InAlO$_{3}$ (space group P6$_{3}$mc, No. 186), H$_\text{i}$ by derived from HSE06, and from the study of a defect (r²SCAN, against HSE06's band edges) -> formation energy of H⁺ at hydrogen's donor level 2.15 eV